- Sr2BiSbO6 in #148: LDA (remark: doubtful: it includes the strain energy of another functional's geometry) mixing energy relative to SrBiO3 and SrSbO3 in the R-3 structure -126.2 meV/atom
- Pd7ZnSb2 in #139: r2SCAN Pd–Sb nearest-neighbor distance 2.64 angstrom, shortest Pd–Pd bond length 2.74 angstrom, Pd–Zn nearest-neighbor distance 2.74 angstrom
- C26H38CuN4O8 in #1: r2SCAN+rVV10 stiffness coefficient c11 16.3 GPa, stiffness coefficient c12 11.9 GPa, stiffness coefficient c13 8.3 GPa, stiffness coefficient c22 29.5 GPa, stiffness coefficient c23 9.3 GPa, stiffness coefficient c33 29.2 GPa
- Mg3Cr4(PO4)6 in #2: r2SCAN+U magnetic moment 0.00 μB per atom
- chalcopyrite AgAlS2: full matrix elements in PBEsol, on HSE06's bands electron mobility calculated with full electron–phonon matrix elements 330 cm² V⁻¹ s⁻¹
- Y2ZnTe4 in #62: r2SCAN+rVV10 me* 0.47 m₀
- AgCdInS3 in #8: r2SCAN+rVV10 percentage lattice strain Δa/a at 1% volume dilatation 0.30, percent change in lattice parameter b per 1% change in volume 0.36, Δc/c0 in percent at a ΔV/V0 of 1% 0.33
- SC16 AlAs, constrained to the GaAs lattice: r2SCAN lowest optical phonon frequency at Γ (imaginary shown as negative) 92.90 cm⁻¹
- CuInGeSe4 in #82: r2SCAN+rVV10 stiffness coefficient c11 58.5 GPa, stiffness coefficient c12 23.4 GPa, stiffness coefficient c13 35.7 GPa, stiffness coefficient c33 57.5 GPa, stiffness coefficient c44 31.8 GPa, stiffness coefficient c66 22.8 GPa
- α-AgGaO2 in #166, O_i: HSE06 donor level (+1/0) above Ev 0.40 eV, donor level (+1/0) below Ec 1.62 eV, acceptor level (0/-1) above Ev 1.62 eV, acceptor level (0/-1) below Ec 0.40 eV, double acceptor level (-1/-2) above Ev 1.83 eV, double acceptor level (-1/-2) below Ec 0.19 eV
- SrEr2S4 in #62: r2SCAN stiffness coefficient c11 100 GPa, stiffness coefficient c12 37.1 GPa, stiffness coefficient c13 41.1 GPa, stiffness coefficient c22 137 GPa, stiffness coefficient c23 46.7 GPa, stiffness coefficient c33 129 GPa
- TlLuTe2 in R-3m, Te on Tl's site: r2SCAN+rVV10 with HSE06 band edges acceptor level (0/-1) above Ev 0.01 eV, acceptor level (0/-1) below Ec 0.95 eV